First-principles data

We ran r2SCAN+rVV10 on MgSc2TaS6 (No. 12) and found that its volume of the unit cell is 3216 Å³ and its number of atoms in the cell is 160. When In2GaAlN4 (No. 115) is calculated with r2SCAN, the unit cell volume is 104.8 Å³, the number of atoms in the cell is 8 and the volume per atom is 13.10 Å³. When YAgCu (No. 107) is calculated with PET-OMAD-S (machine-learned potential), the volume of the conventional unit cell is 112.7 Å³ and the number of atoms in the cell is 6. We ran Stillinger-Weber (force field) on Cd2Zn3Se4Te (No. 44) and found that its unit-cell volume (20 atoms) is 515.0 Å³. When Pd3Hg3Pb4 (No. 229) is calculated with r2SCAN, the unit cell volume (40 atoms) is 940.8 Å³ and the volume per atom is 23.52 Å³. We ran r2SCAN on NaTa(BO3)2 (No. 148) and found that its volume of the conventional unit cell (hexagonal axes, Z = 3) is 327.9 Å³. When CsHgI3 (No. 127) is calculated with r2SCAN+rVV10, the unit-cell volume (10 atoms) is 435.2 Å³ and the volume per atom is 43.52 Å³. When Lu3TaO7 (C2221) is calculated with PET-OMAD-S (machine-learned potential), the conventional cell volume is 568.1 Å³, the number of formula units Z is 4 and the volume per atom is 12.91 Å³. We ran r2SCAN on Rb2KAg3Sb2 (R-3m) and found that its volume of the unit cell (hexagonal axes) is 801.9 Å³ and its number of formula units Z is 3. We ran PET-OMat-S (machine-learned potential) on Rh3PtAl4 (Pmmm) and found that its unit cell volume is 110.7 Å³ and its number of atoms in the cell is 8. We ran r2SCAN on Ti2AlGe2 (No. 59) and found that its unit cell volume (10 atoms) is 158.4 Å³ and its volume per atom is 15.84 Å³. We ran OFR2 on BaPuO3 (No. 221) and found that its conventional cell volume (5 atoms) is 82.73 Å³. We ran HSE06 on NaGdNiWO6 (No. 4) and found that its unit cell volume (20 atoms) is 229.6 Å³. We ran r2SCAN on Rb2Zn3Sn2S8 (No. 66) and found that its unit cell volume is 1819 Å³, its number of formula units Z is 4 and its volume per atom is 30.32 Å³. We ran LDA on YTiGe (P4/nmm) and found that its conventional cell volume is 118.3 Å³, its number of atoms in the cell is 6 and its volume per atom is 19.72 Å³. We ran LDA on CO2 (No. 136) and found that its cell volume V (6 atoms) is 74.06 Å³. We ran r2SCAN on Na2SO4 (No. 227) and found that its unit cell volume (Z = 8) is 626.1 Å³. When LiPdGa (P-3m1) is calculated with r2SCAN, the unit cell volume (Z = 2) is 83.88 Å³. We ran PBEsol on SnGeSi (No. 74) and found that its volume of the conventional unit cell (12 atoms) is 304.9 Å³. We ran r2SCAN+rVV10 on Al2RhSe5 (No. 14) and found that its unit cell volume (32 atoms) is 690.9 Å³. We ran LDA on In3PSb2 (No. 156) and found that its cell volume V is 184.1 Å³ and its number of atoms in the cell is 6. When Li7In (No. 2) is calculated with HSE06, the unit cell volume is 153.5 Å³ and the number of formula units Z is 1. We ran r2SCAN on Fr2BiF6 (No. 164) and found that its volume of the unit cell (Z = 1) is 193.9 Å³. We ran MACE-MPA-0 (machine-learned potential) on Pb2TiSnO6 (No. 123) and found that its unit-cell volume is 132.4 Å³ and its number of atoms in the cell is 10.